Sr3Ru2O7 (Ccce); PBEsol+DMFT at 600 K; DMFT magnetic-ion character of the band-edge states (lesser of the two edge values, 0 if there is no gap or a broad band defines it): 0.00 %
AlTi4N3 (P63/mmc); r2SCAN+DMFT at 600 K; DMFT magnetic-ion character of the band-edge states (lesser of the two edge values, 0 if there is no gap or a broad band defines it): 0.00 %
Zr8MnRu3O2 (R-3m, No. 166), double counting: fixed, bands: pbesol, kelvin: 600; PBEsol+DMFT at 600 K with a fixed double counting; DMFT magnetic-ion character of the band-edge states (lesser of the two edge values, 0 if there is no gap or a broad band defines it): 0.00 %
MnFeRu2 (Ama2, No. 40), double counting: fixed, bands: pbesol, kelvin: 600; PBEsol+DMFT at 600 K with a fixed double counting; DMFT magnetic-ion character of the band-edge states (lesser of the two edge values, 0 if there is no gap or a broad band defines it): 0.00 %
HfTiN2 (R-3m); r2SCAN+DMFT at 600 K; DMFT magnetic-ion character of the band-edge states (lesser of the two edge values, 0 if there is no gap or a broad band defines it): 0.00 %
Fe2Co2Al (R-3m, No. 166); PBEsol+DMFT at 600 K with a fixed double counting; DMFT magnetic-ion character of the band-edge states (lesser of the two edge values, 0 if there is no gap or a broad band defines it): 0.00 %
V2PtC (P6_3/mmc, No. 194); r2SCAN+DMFT at 600 K with a fixed double counting; DMFT magnetic-ion character of the band-edge states (lesser of the two edge values, 0 if there is no gap or a broad band defines it): 0.00 %